DFT-r2SCAN run on Ba3Lu2O5F2 (space group I4/mmm) finished: in-plane electron effective mass m*_ab = 0.52 m_e, electron effective mass along c = 0.64 m_e
r2SCAN+rVV10 run on K2 P3 (space group Fddd, #70) finished: a-axis electron effective mass = 0.45 m_e, b-axis electron effective mass = 1.5 m_e, electron effective mass along c = 4.8 m_e
r2SCAN+rVV10 run on Rb3SrCa2Cl9 (space group P-3m1) finished: in-plane electron effective mass m*_ab = 0.45 m_e, electron effective mass along c = 0.44 m_e
r2SCAN+rVV10 run on Cl6 Mg1 Pt1 (space group C2/m, #12) finished: conduction-band effective mass along the [101] axis = 1.2 m_e, b-axis electron effective mass = 3.4 m_e, conduction-band effective mass along the [101̄] axis = 3.6 m_e
r2SCAN+rVV10 run on ordered In₀.₅Ga₀.₅I (space group R3̄m, #166) finished: in-plane electron effective mass m*_ab = 0.29 m_e, electron effective mass along c = 0.27 m_e
r2SCAN+rVV10 run on Cl18 Nb6 Sc1 (space group R3̄, #148) finished: in-plane electron effective mass m*_ab = 37 m_e, electron effective mass along c = 10 m_e
r2SCAN+rVV10 run on Cl6 K1 Tl5 (space group C2/m, #12) finished: effective mass m_n* for electrons 2° away from the c axis = 0.42 m_e, b-axis electron effective mass = 0.44 m_e, effective electron mass at 2° to the a* axis = 0.46 m_e
DFT-r2SCAN run on FePSe (space group P21/c) finished: effective electron mass at 19° to the a* axis = 1.2 m_e, effective mass m_n* for electrons 19° away from the c axis = 2.8 m_e, b-axis electron effective mass = 3.4 m_e
r2SCAN+rVV10 run on C₆H₁₁ClNO₂Rh (space group P1̄, #2) finished: electron effective mass m_e* at 2° to [11̄0] = 4.2 m_e, electron effective mass m_e* at 4° to [110] = 9.8 m_e, electron effective mass perpendicular to the ab plane = 16 m_e
DFT-r2SCAN run on In2CrTeO8 (space group Cmmm) finished: b-axis electron effective mass = 12 m_e, a-axis electron effective mass = 13 m_e
r2SCAN+rVV10 run on Br2 Cu2 P8 Se3 (space group Pbcm, #57) finished: a-axis electron effective mass = 0.71 m_e, electron effective mass along c = 0.71 m_e, b-axis electron effective mass = 1.2 m_e
r2SCAN+rVV10 run on C₁₇H₁₇BrClNO₃ (space group P1̄, #2) finished: effective mass of electrons at an angle of 16° to the crystallographic b axis = 1.3 m_e, effective electron mass at 20° to the a* axis = 1.4 m_e
r2SCAN+rVV10 run on UH12C8O6 (space group P-1) finished: a-axis electron effective mass = 16 m_e
r2SCAN+rVV10 run on Br6 Pb1 Rb1 Tl1 (space group P312, #149) finished: in-plane electron effective mass m*_ab = 1.2 m_e, electron effective mass along c = 0.82 m_e
DFT-r2SCAN run on Hg1 O7 Rb2 V2 (space group R3̄m, #166) finished: in-plane electron effective mass m*_ab = 5.8 m_e, electron effective mass along c = 0.86 m_e
r2SCAN+rVV10 run on struvite-type KMgAsO₄·6H₂O finished: a-axis electron effective mass = 0.51 m_e, electron effective mass along c = 0.52 m_e, b-axis electron effective mass = 0.54 m_e
r2SCAN+rVV10 run on Cl7 Dy2 Rb1 (space group Pnma, #62) finished: b-axis electron effective mass = 0.90 m_e, electron effective mass along c = 1.5 m_e, a-axis electron effective mass = 3.4 m_e
r2SCAN+rVV10 run on C₈H₁₀Cl₂O₄Pb₂ (space group P2₁/c, #14) finished: b-axis electron effective mass = 1.1 m_e, electron effective mass along c = 1.3 m_e
DFT-r2SCAN run on Cu1 In1 La2 S5 (space group Cmc2₁, #36) finished: a-axis electron effective mass = 0.27 m_e, b-axis electron effective mass = 0.31 m_e, electron effective mass along c = 0.63 m_e
r2SCAN+rVV10 run on RbTlCu2Br4 (space group I222) finished: electron effective mass along c = 2.4 m_e, a-axis electron effective mass = 2.5 m_e, b-axis electron effective mass = 3.4 m_e
r2SCAN+rVV10 run on Ac2 Np1 Rb2 S6 (space group C2/m, #12) finished: b-axis electron effective mass = 5.0 m_e, effective electron mass at 2° to the a direction = 7.8 m_e
DFT-r2SCAN run on Li1 Mn1 O6 Ru1 (space group C2, #5) finished: electron effective mass m_e* at 6° to [101] = 3.6 m_e, b-axis electron effective mass = 4.9 m_e, electron effective mass m_e* at 5° to [101̄] = 20 m_e
r2SCAN+rVV10 run on Au1 O2 Rb5 Se1 (space group P4/mmm, #123) finished: in-plane electron effective mass m*_ab = 0.84 m_e, electron effective mass along c = 1.7 m_e
DFT-r2SCAN run on KTe2O6 (space group C2/m) finished: effective electron mass at 6° to the a direction = 0.92 m_e, b-axis electron effective mass = 1.2 m_e, electron effective mass at 6° from c* = 1.9 m_e